Crystal & Symmetry & System & Functional & Migration barrier in all three directions [eV] \\
\hline
La3YO6 & R-3 & La migration by the interstitial mechanism, charge: 3, path: the easiest that leads in all three directions & r2SCAN on a learned potential's paths & 1.51 \\